crystal; space group; method; remark; result
CsLiPtSe3; P21/m; vdW-DF-cx; -; unit cell volume (12 atoms) 304.8 Å³
TaNF; Cmmm; MACE-MPA-0 (machine-learned potential); -; "unit cell volume 154.1 Å³; number of atoms in the cell 12; volume per atom 12.84 Å³"
BaSrHf2O6; I-42m; PBEsol; doubtful; unit cell volume (20 atoms) 280.7 Å³
Sc4ZrAg; P4/mmm; PET-OMat-S (machine-learned potential); -; "unit cell volume 138.2 Å³; number of formula units Z 1"